First-principles data

r2SCAN meta-GGA gives cubic ScRhBi [F$\bar{4}$3m] an E above hull of 0.0 meV atom⁻¹, a cohesive energy of the solid of 4.71 eV/atom, an electronic density of states at the Fermi level N(E$_{F}$) of 0.86 per eV per atom, a bare electronic specific heat coefficient γ of 6.06 mJ/(mol K²), a volumetric mass density of 9.00 g/cm³ and a DFT+SOC formation energy of -0.750 eV/atom. DFT (PBEsol) predicts that hexagonal barium telluride (BaTe) [P6$_{3}$/mmc] has a lowest zone-centre optic mode frequency (negative when imaginary) of 68.01 cm-1, an isotropically averaged linear thermal expansion coefficient (TEC) at 300 K of 15.65 ppm/K, a basal-plane linear expansion coefficient α$_{⊥}$ at 300 K of 15.92 ppm/K, a linear thermal expansion coefficient parallel to the c axis at 300 K of 15.11 ppm/K, a Grüneisen parameter at 300 K of 1.458 and a molar heat capacity at constant pressure and 300 K of 50.22 J/(mol K).